Calculated properties

## BaCu2In in R-3m
r²SCAN results
V/N: 25.1 Å3/atom